Simulation summary

formula & space group & method & result \\
\hline
3R-RhCuO2 & - & PET-OMAD-S (machine-learned potential) & volume of the conventional unit cell (hexagonal axes, 12 atoms) 138.1 Å³; volume per atom 11.51 Å³ \\
SnAu4Sc & F-43m & SevenNet-0 (machine-learned potential) & unit cell volume (24 atoms) 490.4 Å³ \\
ordered CdS0.2Se0.8 & I4/mmm & DFT (PBEsol) & volume of the conventional unit cell 438.3 Å³; number of atoms in the cell 20; volume per atom 21.91 Å³ \\
NaCl-type yttrium bismuthide & - & DFT (r2SCAN) & conventional cell volume (Z = 4) 252.7 Å³ \\
BiSbSeTe2 & P2/m & PET-OMat-S+D3(BJ) (machine-learned potential) & cell volume V 307.1 Å³; number of atoms in the cell 10 \\
α-SnO & P4/nmm & rev-vdW-DF2 & volume of the conventional unit cell 71.66 Å³; number of atoms in the cell 4 \\
Nb2GaC MAX phase & P63/mmc & DFT (r2SCAN) & conventional cell volume (Z = 2) 115.7 Å³ \\
Al4CuRu & P4/nbm & DFT (PBEsol) & volume of the unit cell 181.8 Å³; number of formula units Z 2 \\
ThLa2K3S6 & C2/m & r2SCAN+rVV10 & unit cell volume (24 atoms) 670.1 Å³; volume per atom 27.92 Å³ \\
Ti7MoN8 & P2/m & DFT (PBEsol) & conventional cell volume (16 atoms) 149.9 Å³; volume per atom 9.366 Å³ \\
AgW2 & Fmmm & EAM (force field) & cell volume V 202.0 Å³; number of atoms in the cell 12 \\
RuNbBa2O6 & Fm-3m & DFT (r2SCAN) & cell volume V 538.4 Å³; number of formula units Z 4 \\